We ran r²SCAN on Au<sub>2</sub>Ca<sub>2</sub>Sn [P4/mbm] and found that its energy above hull is 46 meV/atom, its cohesive energy is 3.64 eV/atom, its states at Fermi level is 0.35 per eV per atom, its unenhanced Sommerfeld coefficient is 4.15 mJ/(mol K²), its density is 8.14 g/cm³ and its formation energy with spin-orbit coupling is -0.785 eV/atom. We ran r²SCAN on Au<sub>2</sub>La<sub>2</sub>Ni<sub>15</sub> [R-3m] and found that its energy above hull is 103 meV/atom, its cohesive energy is 4.56 eV/atom, its states at Fermi level is 1.16 per eV per atom, its unenhanced Sommerfeld coefficient is 51.7 mJ/(mol K²), its density is 10.08 g/cm³ and its formation energy with spin-orbit coupling is -0.119 eV/atom. We ran r²SCAN on Co<sub>2</sub>CrV [P4/mmm] and found that its energy above hull is 52 meV/atom, its cohesive energy is 4.43 eV/atom, its states at Fermi level is 0.66 per eV per atom, its unenhanced Sommerfeld coefficient is 6.24 mJ/(mol K²) and its density is 7.76 g/cm³. When PdRuTi<sub>4</sub> [P4/mmm] is calculated with r²SCAN, the energy above hull is 6 meV/atom, the cohesive energy is 5.36 eV/atom, the states at Fermi level is 0.66 per eV per atom, the unenhanced Sommerfeld coefficient is 9.30 mJ/(mol K²) and the density is 7.13 g/cm³. When Au<sub>2</sub>CuMg [Fm-3m] is calculated with r²SCAN, the energy above hull is 23 meV/atom, the cohesive energy is 3.45 eV/atom, the states at Fermi level is 0.27 per eV per atom, the unenhanced Sommerfeld coefficient is 2.56 mJ/(mol K²), the density is 12.65 g/cm³ and the formation energy with spin-orbit coupling is -0.340 eV/atom. We ran r²SCAN on Sc4Mg3Zn [P4/mmm] and found that its energy above hull is 10 meV/atom, its cohesive energy is 2.96 eV/atom, its states at Fermi level is 0.83 per eV per atom, its unenhanced Sommerfeld coefficient is 15.60 mJ/(mol K²) and its density is 3.00 g/cm³. We ran r²SCAN on Cu3Si [P63/mmc] and found that its energy above hull is 24 meV/atom, its cohesive energy is 4.14 eV/atom, its states at Fermi level is 0.25 per eV per atom, its unenhanced Sommerfeld coefficient is 2.36 mJ/(mol K²) and its density is 7.80 g/cm³. We ran r²SCAN on ScRu4Sn3 [I4/mmm] and found that its energy above hull is 0.0 meV/atom, its cohesive energy is 5.25 eV/atom, its states at Fermi level is 0.18 per eV per atom, its unenhanced Sommerfeld coefficient is 3.44 mJ/(mol K²), its density is 10.29 g/cm³ and its formation energy with spin-orbit coupling is -0.375 eV/atom. We ran r2SCAN+rVV10 on NiPaRbTe<sub>3</sub> [P2<sub>1</sub>/m] and found that its energy above hull is 52 meV/atom, its cohesive energy is 4.25 eV/atom, its states at Fermi level is 0.33 per eV per atom, its unenhanced Sommerfeld coefficient is 4.68 mJ/(mol K²), its density is 6.38 g/cm³ and its formation energy with spin-orbit coupling is -0.908 eV/atom. We ran r²SCAN on CoCr<sub>3</sub>Pd<sub>12</sub> [P4/mmm] and found that its energy above hull is 11 meV/atom, its cohesive energy is 4.14 eV/atom, its states at Fermi level is 1.35 per eV per atom, its unenhanced Sommerfeld coefficient is 50.9 mJ/(mol K²) and its density is 10.59 g/cm³. When Ag<sub>2</sub>BiCa<sub>2</sub>Sb [Pm] is calculated with r2SCAN+rVV10, the energy above hull is 51 meV/atom, the cohesive energy is 3.36 eV/atom, the states at Fermi level is 0.003 per eV per atom, the unenhanced Sommerfeld coefficient is 0.048 mJ/(mol K²), the density is 6.56 g/cm³ and the formation energy with spin-orbit coupling is -0.664 eV/atom. When Au4SnBi [F-43m] is calculated with r²SCAN, the energy above hull is 83 meV/atom, the cohesive energy is 3.17 eV/atom, the states at Fermi level is 0.29 per eV per atom, the unenhanced Sommerfeld coefficient is 4.14 mJ/(mol K²), the density is 14.57 g/cm³ and the formation energy with spin-orbit coupling is 0.058 eV/atom. We ran r²SCAN on Ba<sub>2</sub>In<sub>3</sub>SnZn<sub>4</sub> [P-4m2] and found that its energy above hull is 58 meV/atom, its cohesive energy is 2.44 eV/atom, its states at Fermi level is 0.43 per eV per atom, its unenhanced Sommerfeld coefficient is 10.1 mJ/(mol K²), its density is 6.50 g/cm³ and its formation energy with spin-orbit coupling is -0.403 eV/atom. When Au<sub>4</sub>Ga<sub>3</sub>Sn<sub>3</sub> [P3m1] is calculated with r²SCAN, the energy above hull is 15 meV/atom, the cohesive energy is 3.36 eV/atom, the states at Fermi level is 0.33 per eV per atom, the unenhanced Sommerfeld coefficient is 7.9 mJ/(mol K²), the density is 10.46 g/cm³ and the formation energy with spin-orbit coupling is -0.178 eV/atom. We ran r²SCAN on CoGa<sub>2</sub>Mg<sub>8</sub> [C2/m] and found that its energy above hull is 83 meV/atom, its cohesive energy is 2.21 eV/atom, its states at Fermi level is 0.35 per eV per atom, its unenhanced Sommerfeld coefficient is 9.0 mJ/(mol K²) and its density is 3.02 g/cm³. We ran r²SCAN on La2Al2Sn [Cmcm] and found that its energy above hull is 3 meV/atom, its cohesive energy is 4.35 eV/atom, its states at Fermi level is 0.43 per eV per atom, its unenhanced Sommerfeld coefficient is 5.10 mJ/(mol K²), its density is 5.32 g/cm³ and its formation energy with spin-orbit coupling is -0.695 eV/atom.